[DFT-r2SCAN] ZrPtAl2 [Cmcm]: magnitude of CQ(Al) = 4.34 MHz, position of the highest-frequency peak in the aluminum NQR spectrum = 1.30 MHz
[DFT-r2SCAN] SrMgPt₂Al₂ intermetallic [P3̄m1]: magnitude of CQ(Mg) = 4.57 MHz, position of the highest-frequency peak in the magnesium NQR spectrum = 1.37 MHz, Vzz at the Al nucleus = 2.36 ×10²¹ V/m², ηQ(Al) = 0.00, magnitude of CQ(Al) = 8.35 MHz, position of the highest-frequency peak in the aluminum NQR spectrum = 2.51 MHz
[DFT-r2SCAN] Ba₂InSn₈ intermetallic [P1̄]: magnitude of CQ(In) = 309 MHz, position of the highest-frequency peak in the indium NQR spectrum = 50.7 MHz
[DFT-r2SCAN] KSrYWO₆ [F4̄3m]: magnitude of CQ(O) = 0.959 MHz, position of the highest-frequency peak in the oxygen NQR spectrum = 0.261 MHz